DFT results

formula & symmetry & system & theory & share of the heat-carrying phonons' scattering that is by four-phonon collisions at 300 K by the Boltzmann equation in r2SCAN [%] & free path beyond which half of the heat is carried at 300 K by the Boltzmann equation in r2SCAN [nm] \\
\hline
monoclinic I2OTa & C2/m & temperature: 300 & r2SCAN+rVV10 & 11 & 37.5 \\